- La2TiO5 (No. 62): r2SCAN volume of the unit cell (Z = 4) 495.1 Å³, volume per atom 15.47 Å³